| Formula | Symmetry | Method | Remark | Result |
|---|---|---|---|---|
| Li2NF | P-6m2 | SevenNet-l3i5 (machine-learned potential) | - | unit cell volume (Z = 2) 76.42 Å³ |
| Ra2AsI | R-3m | PBEsol | - | unit cell volume (hexagonal axes) 527.1 Å³; number of atoms in the cell 12 |
| Tl2NiPdF6 | Fm-3m | PBE | - | unit cell volume (Z = 4) 613.2 Å³ |
| CaGeTe2O8 | R-3m | PBEsol | - | unit cell volume (hexagonal axes) 507.9 Å³; number of atoms in the cell 36 |
| Ca2FeTaO6 | P4/mmm | PET-OMat-S (machine-learned potential) | - | unit cell volume (10 atoms) 125.5 Å³ |
| CsLiO8BrCl | R3m | r2SCAN | - | unit cell volume (hexagonal axes) 558.9 Å³; number of formula units Z 3 |
| Ti2InAl | Pmmn | r2SCAN | - | unit cell volume 142.5 Å³; number of atoms in the cell 8 |
| Pa2NiGa4Sb2 | I4/mmm | r2SCAN | - | unit cell volume 388.4 Å³; number of atoms in the cell 18; volume per atom 21.58 Å³ |
| ordered As2Se1.5S1.5 | Pmc2_1 | HSE06+D3 | - | unit cell volume 426.8 Å³; number of atoms in the cell 20 |
| PbAs4Se7 | P-3m1 | SCAN+rVV10 | - | unit cell volume 285.4 Å³; number of formula units Z 1 |
| V2CrP6 | P6/mmm | MACE-MPA-0 (machine-learned potential) | doubtful: it relaxed to a cell whose proportions differ from the given one's by over 8% | unit cell volume 123.6 Å³; number of atoms in the cell 9 |
| BiMgSbO6 | P-42_1m | r2SCAN+rVV10 | - | unit cell volume (18 atoms) 212.9 Å³ |
| zinc silicon nitride | P3m1 | PBE | - | unit cell volume (4 atoms) 43.30 Å³; volume per atom 10.82 Å³ |
| Y2ZrIn2 | Immm | PBEsol | - | unit cell volume 262.5 Å³; number of formula units Z 2 |
| Sr3AsP | P3m1 | PBEsol | - | unit cell volume (Z = 1) 153.3 Å³ |
| NaO | C2/m | HISS | - | unit cell volume (8 atoms) 107.8 Å³; volume per atom 13.48 Å³ |
| Mg2Cd3S5 | I-4m2 | r2SCAN | - | unit cell volume 485.0 Å³; number of formula units Z 2; volume per atom 24.25 Å³ |
| CoRhF6 | R-3 | HSE06 | - | unit cell volume (hexagonal axes) 310.6 Å³; number of atoms in the cell 24 |
| Li2ZrTeO6 | R3 | r2SCAN | - | unit cell volume (hexagonal axes, Z = 3) 321.6 Å³; volume per atom 10.72 Å³ |
| LaCu2 | P6/mmm | MACE-MPA-0 (machine-learned potential) | - | unit cell volume 63.28 Å³; number of formula units Z 1 |
| CsCl-type YMg | - | vdW-DF-cx | - | unit cell volume (2 atoms) 53.66 Å³ |
| FeReN2 | P-6m2 | r2SCAN | - | unit cell volume (Z = 1) 43.84 Å³ |
| InAlPAs | Pmm2 | PBEsol | - | unit cell volume 96.10 Å³; number of atoms in the cell 4 |
| C14H14Cl2CdN2O | P-1 | rVV10 | - | unit cell volume (Z = 2) 743.8 Å³; volume per atom 10.94 Å³ |
| SnPt2S2Se4 | P3m1 | rev-vdW-DF2 | - | unit cell volume 194.1 Å³; number of atoms in the cell 9; volume per atom 21.56 Å³ |
| NbAu2 | P6/mmm | OFR2 | - | unit cell volume (3 atoms) 50.74 Å³ |
| LiAuHfTe3 | P2_1/m | r2SCAN | - | unit cell volume (12 atoms) 336.7 Å³ |
| Pb3SnZr2O9 | Cmmm | MACE-MPA-0 (machine-learned potential) | - | unit cell volume 439.2 Å³; number of formula units Z 2 |
| PbSiCSn | P3m1 | rev-vdW-DF2 | - | unit cell volume 245.8 Å³; number of atoms in the cell 12 |
| infinite-layer LaNiO2 | - | r2SCAN+U | - | unit cell volume 53.00 Å³; number of atoms in the cell 4 |
| ordered Hf0.25Ti0.75O2 | Cmmm | PBEsol | - | unit cell volume 260.2 Å³; number of atoms in the cell 24 |
| MgHgZn2Se4 | P-4m2 | PET-OMAD-S+D3(BJ) (machine-learned potential) | - | unit cell volume 192.0 Å³; number of atoms in the cell 8; volume per atom 24.00 Å³ |